Simulation summary

Ga2LaMg [No. 123]; MACE-MPA-0 (machine-learned potential); volume of the conventional unit cell (4 atoms) 95.08 Å³
zircon ErO4V; PBE0; cell volume V 310.3 Å³; number of atoms in the cell 24; volume per atom 12.93 Å³
alpha-As2Cd3 [No. 142]; PET-OMATPES (a learned potential that was trained on r2SCAN), at its own relaxed structure and not DFT's; unit cell volume 4160 Å³; number of formula units Z 32
BaCu2S2 [No. 141]; r2SCAN+D3(BJ); unit cell volume (20 atoms) 488.6 Å³